Calculated properties

MnRhIr2 (space group P4/mmm, no. 123) / r2SCAN / mean Bader basin volume (Mn) 9.2 Å³ / mean Bader basin volume (Rh) 13.9 Å³ / mean Bader basin volume (Ir) 16.1 Å³
MgHgS2 (space group Pna2_1, no. 33), 300 K / r2SCAN / lattice thermal conductivity within one 100 nm grain (a) 0.72 W/(m K) / lattice thermal conductivity within one 100 nm grain (b) 0.75 W/(m K) / lattice thermal conductivity within one 100 nm grain (c) 0.77 W/(m K)
BaSrZnWO6 (space group F-43m, no. 216) / r2SCAN / elastic constant (C11) 211 GPa / elastic constant (C12) 116 GPa / elastic constant (C44) 85.6 GPa
MnTiSe3 (space group P21/m) / r2SCAN with spin–orbit coupling / magnetic anisotropy constant 0.036 MJ/m³ / magnetic anisotropy energy 0.012 meV per magnetic atom
La5IrAu2N (space group Cmc2_1, no. 36) / r2SCAN / volume 28 Å³ per atom
NdSm3Cu2O8 (space group P4mm, no. 99) / r2SCAN / electron effective mass 0.83 electron masses
LiAl2Br8 (space group C2/m, no. 12) / r2SCAN+rVV10 / mean Bader basin volume (Li) 3.9 Å³ / mean Bader basin volume (Al) 5.3 Å³ / mean Bader basin volume (Br) 38.9 Å³
Hf3Zr3MnSn2 (space group P-62m, no. 189) / r2SCAN / density 9.39 g/cm³